DFT results

compound & symmetry & system & method & remark & formation energy with the Fermi level at midgap [eV] \\
\hline
Dy$_{3}$CuGeSe$_{7}$ & No. 173 & substitutional Sb impurity at the Ge site (Sb$_{Ge}$), at the chemical potential limit most favorable to the defect & r²SCAN with HSE06 band edges & - & 1.41 \\
orthorhombic Bi$_{2}$S$_{3}$ & - & Bi self-interstitial (Bi$_{i}$), at the chemical potential limit most favorable to the defect & r²SCAN+rVV10 with HSE06 band edges & - & 1.00 \\
HfNb$_{3}$O$_{6}$ & No. 148 & O vacancy defect (Vac$_{O}$), 18f (0.02, 0.2, 0.67), growth conditions giving the lowest defect formation energy & r²SCAN with HSE06 band edges & further charges may be stable & 1.94 \\
AsP$_{5}$ & No. 8 & P vacancy defect (Vac$_{P}$), Wyck. 2a, frac. coords. 0.04 0 0.49, most defect-favoring growth limit & r²SCAN+rVV10 with HSE06 band edges & - & 1.50 \\